First-principles data

Task: estimate the r2SCAN+rVV10 result for F-43m InSb(110) with a Fm-3m CsH(100) overlayer.
Answer: work of separation per unit area 0.49 J m-2, d_min (film–substrate) 1.79 Å and potential step due to the interface dipole -2.03 eV

Task: estimate the r2SCAN+rVV10 result for I-42d CdSnAs2(100) on Pm-3m BaSnO3(110), fit 3.
Answer: work of separation per unit area 0.827 J m-2, d_min (film–substrate) 1.83 Å and potential step due to the interface dipole 0.396 eV

Task: estimate the r2SCAN+rVV10 result for NiAl(110) on La-ended La2SiO5(010) (X1 oxyorthosilicate structure) (remark: this method failed its lab check).
Answer: interface separation energy 1.03 J m-2, adhesion work (no more than twice the surface energy of the metal) 1.03 J m-2 and Young contact angle θY 119 degrees

Q: What does r2SCAN+rVV10 give for R-3m CaGa2As2(10-14) on R-3c AlF3(0001)?
A: The work of separation per unit area is 0.669 J m-2, the d_min (film–substrate) is 2.07 Å and the potential step due to the interface dipole is -2.78 eV.

Q: What does r2SCAN+rVV10 give for P4/mbm Nb3B2(100) with a P4/mmm SrNb4O6(001) overlayer?
A: The work of separation per unit area is 2.63 J m-2, the d_min (film–substrate) is 2.02 Å and the contact potential difference (CPD) is -0.61 eV.

Q: What does r2SCAN+rVV10 give for P42/nmc HfO2(100) with a F-43m GaN(110) overlayer?
A: The work of separation per unit area is 1.73 J m-2, the d_min (film–substrate) is 1.89 Å and the potential step due to the interface dipole is 0.984 eV.

Task: estimate the r2SCAN+rVV10 result for I4/mmm NbPd3(101) with a Fm-3m LaBi(100) overlayer.
Answer: work of separation per unit area 2.23 J m-2, d_min (film–substrate) 2.71 Å and contact potential difference (CPD) -0.739 eV

Task: estimate the r2SCAN+rVV10 result for F-43m BAs(111)A with a Cmcm CaAg(001) overlayer, coincidence cell 3 (remark: this method failed a lab check: work of separation).
Answer: work of separation per unit area 2.41 J m-2